Computed values

1. sodium erbium yttrium selenide Na2ErYSe4 in P2/m, No. 10: r2SCAN+rVV10 (remark: 4f levels left out) hull distance 0.0 meV atom⁻¹, ρ_calc 5.16 g/cc
2. C4H17MnN3O10S in P-1: r2SCAN+U+rVV10 hull distance 101 meV atom⁻¹, ρ_calc 1.77 g/cc
3. rubidium sodium magnesium oxide RbNaMgO2 in C2/c, No. 15: r2SCAN hull distance 0.0 meV atom⁻¹, cohesive energy of the solid 3.77 eV atom⁻¹, ρ_calc 3.46 g/cc
4. sodium titanium vanadium selenide Na3Ti2VSe6 in C2/m, No. 12: r2SCAN hull distance 0.0 meV atom⁻¹, cohesive energy of the solid 4.05 eV atom⁻¹, ρ_calc 4.51 g/cc
5. Sc2TiO5 in Cmcm: r2SCAN hull distance 7 meV atom⁻¹, cohesive energy of the solid 7.02 eV atom⁻¹, ρ_calc 3.62 g/cc
6. intermetallic Fr2PtBi2 in Cmcm, No. 63: r2SCAN+rVV10 hull distance 0.0 meV atom⁻¹, ρ_calc 8.45 g/cc, ΔHf (incl. SOC) -0.408 eV atom⁻¹
7. FrRb3At4 in Cmmm: r2SCAN+rVV10 hull distance 22 meV atom⁻¹, ρ_calc 4.98 g/cc, ΔHf (incl. SOC) -1.396 eV atom⁻¹
8. LaAg4In in F-43m: r2SCAN hull distance 0.0 meV atom⁻¹, cohesive energy of the solid 3.26 eV atom⁻¹, ρ_calc 8.96 g/cc
9. strontium manganese oxide Sr3MnO5 in I4/mcm, No. 140: r2SCAN+U hull distance 130 meV atom⁻¹, ρ_calc 4.97 g/cc
10. Ba2CeUS6 in P21/c: r2SCAN+rVV10 hull distance 0.0 meV atom⁻¹, cohesive energy of the solid 5.53 eV atom⁻¹, ρ_calc 4.95 g/cc, ΔHf (incl. SOC) -2.213 eV atom⁻¹
11. CuAgP2O6 in C2/c, No. 15: r2SCAN hull distance 83 meV atom⁻¹, cohesive energy of the solid 4.75 eV atom⁻¹, ρ_calc 4.22 g/cc
12. C9H5N2NiS2 in C2/c: r2SCAN+rVV10 hull distance 381 meV atom⁻¹, cohesive energy of the solid 5.18 eV atom⁻¹, ρ_calc 1.83 g/cc